Computed values

Task: estimate the PET-OMAD-S (machine-learned potential) result for In2Ga2PSbAs2 (C2).
Answer: unit cell volume 415.0 Å³, number of atoms in the cell 16 and volume per atom 25.94 Å³

Q: What does r²SCAN give for NbAu8 (I4/mmm)?
A: The unit cell volume is 320.0 Å³, the number of formula units Z is 2 and the volume per atom is 17.78 Å³.

Task: estimate the PBE+D3(BJ) result for WMoTe4 (Pm).
Answer: unit cell volume 291.2 Å³ and number of formula units Z 2

Task: estimate the r2SCAN+U result for Cu2SiO4 (I-42m).
Answer: cell volume V 161.0 Å³ and number of formula units Z 2

Task: estimate the LDA result for SrFI (P4/nmm).
Answer: cell volume 146.9 Å³ and number of atoms in the cell 6

Task: estimate the r2SCAN+rVV10 result for Cs4OI2 (I4/mmm).
Answer: unit-cell volume 635.3 Å³ and number of formula units Z 2

Q: What does rigid-ion Morse (force field) give for ZrSiO4 (zirconium(IV) silicate) (R-3m)?
A: The cell volume V (hexagonal axes, Z = 6) is 859.5 Å³.

Q: What does PBE give for vacancy-ordered double perovskite cesium titanium(IV) chloride?
A: The volume of the conventional unit cell (Z = 4) is 1181 Å³.